DFT-r2SCAN gives tetragonal Sr$_2$RhO$_4$ (space group I4/mmm) a cell volume V of 191.5 Å³ and a number of formula units Z of 2.
DFT (LDA) predicts that cotunnite-type SnCl$_2$ (space group Pnma) has a cell volume V (Z = 4) of 286.3 Å³ and a volume per atom of 23.86 Å³.
DFT-r2SCAN gives AlTi4Se4S4 (space group F-43m) a cell volume V of 1112 Å³ and a number of formula units Z of 4.
DFT-PBEsol predicts that hexagonal Mg$_4$IrAuIn$_2$ (space group P$\bar{6}$m2) has a cell volume V of 158.4 Å³ and a number of atoms in the cell of 8.
DFT-r2SCAN predicts that AgBiF4 (space group P4/mmm) has a cell volume V (6 atoms) of 91.08 Å³.
DFT-PBE gives B2 LiAu a cell volume V (2 atoms) of 30.54 Å³.
DFT-PBE gives triclinic Ge$_2$HfSiN$_4$O$_2$ (space group P1) a cell volume V of 152.6 Å³, a number of formula units Z of 1 and a volume per atom of 15.26 Å³.
PET-OMAD-S (machine-learned potential) predicts that cubic GaB$_3$P$_4$ (space group P$\bar{4}$3m) has a cell volume V of 107.8 Å³, a number of atoms in the cell of 8 and a volume per atom of 13.48 Å³.